DFT results

cubic Li₈Se₃S (Pm3̄m) | PBEsol+D3 (remark: doubtful: it includes the strain energy of another functional's geometry) | alloy formation enthalpy from the Fm3̄m parent compounds Li₂S and Li₂Se 4.912 meV/atom